| crystal | symmetry | functional | result |
|---|---|---|---|
| Ta2CoSi2 | C2/m | DFT (r2SCAN) | cell volume (20 atoms) 278.6 Å³; volume per atom 13.93 Å³ |
| intermetallic AuCu₄ | I4/mmm | PET-MAD-S 1.6 (machine-learned potential) | volume of the unit cell (Z = 2) 127.8 Å³ |
| ZnPdF₆ (zinc palladium fluoride) | R3̄ | r2SCAN+rVV10 | cell volume V (hexagonal axes) 280.3 Å³; number of atoms in the cell 24 |
| Ir₃RuSe₈ (iridium ruthenium selenide) | R3̄ | DFT (PBEsol) | conventional cell volume (hexagonal axes) 643.8 Å³; number of formula units Z 3 |